Computed values

## Br4InNp (space group C2/c, No. 15)
r²SCAN+U results
volume: 37.9 Å³ per atom

## BaGa2Si2Sr (space group P-3m1, No. 164)
r²SCAN results
plasma energy (a): 4.1 eV
plasma energy (c): 2.5 eV

## In2SrZn2 (space group I4/mmm, No. 139)
r²SCAN results
quadrupole coupling size (Zn): 6.32 MHz
highest NQR line (Zn): 1.90 MHz
field gradient Vzz (In): 2.58 ×10²¹ V/m²
field gradient's asymmetry (In): 0.00
quadrupole coupling size (In): 48.1 MHz
highest NQR line (In): 8.02 MHz

## Na2Mg(SeO4)2·2H2O (space group P-1, No. 2)
r²SCAN results
shear modulus: 25.3 GPa
Young's modulus: 64.0 GPa
Poisson ratio: 0.27
density: 3.17 g/cm³
hydrostatic bulk modulus: 44.4 GPa
universal anisotropy index: 0.89

## Co5Ga6 (space group Immm, No. 71)
r²SCAN + SOC results
magnetic anisotropy constant: 0.49 MJ/m³
magnetic anisotropy energy: 0.083 meV per magnetic atom

## GeSeSn2Te3 (space group Cm, No. 8)
PBEsol results
mean distance from Te to its 4 nearest neighbours: 2.995 Å
mean distance from Se to its 4 nearest neighbours: 2.785 Å

## S4Sc2Zn (space group Fd-3m, No. 227)
r²SCAN + SOC results
remark: The undoped crystal's own electrons and holes change the coefficient by 10 μV/K or more up to 10¹⁸ per cm³ at 900 K, and the second set's often at heavier doping and lower temperature too. Those values hang on the gap, and on giving electrons and holes the same relaxation time. r2SCAN usually makes a gap too narrow. HSE06 gives these bands a gap of 1.53 eV
undoped Seebeck coefficient with scattering by density of states (600 K): -744 μV/K
undoped Seebeck coefficient with scattering by density of states (900 K): -506 μV/K

## Ga2HfMn (space group P4/mmm, No. 123)
r²SCAN results
states at the Fermi level: 0.36 per eV per atom

## As3Sr2Zn2 (space group C2/m, No. 12), sulfur replacing arsenic (SAs), site 4i at 0.35 0 0.71, in the growth that favours it most
r²SCAN with HSE06 band edges results
formation energy with Fermi level at valence band top (charge +1): 1.19 eV
formation energy with Fermi level at valence band top (charge 0): 1.83 eV

## Ba2CaSe3 (space group P-3m1, No. 164), at 600 K
r²SCAN+rVV10 results
frequency below which heat is carried in 100 nm grains (50%): 58 cm-1
frequency below which heat is carried in 100 nm grains (90%): 109 cm-1

## InSe8Ti4 (space group R-3m, No. 166)
r²SCAN+rVV10 results
wavelength (dip in reflectance): 460 nm
reflectance (dip in reflectance): 26 %

## AlCr2InO6 (space group R3, No. 146)
r²SCAN+U results
quadrupole coupling size (Al): 2.03 MHz
highest NQR line (Al): 0.609 MHz

## B5C2N5 (space group P2/c, No. 13)
HSE06 results
calculated band gap: 2.35 eV

## ScGa7N8 (space group Cm)
r²SCAN results
net moment: 0.00 μB per atom

## CoCu2Pt2 (space group R3m, No. 160), (11-20) surface plane, 8.0 Å film
EAM (force field) results
surface energy: 2.49 J/m²

## Nb3Si3V2 (space group P6_3/mcm, No. 193)
r²SCAN results
colour CIELAB (L*): 77
colour CIELAB (a*): 3
colour CIELAB (b*): 1
colour CIELAB (C*): 3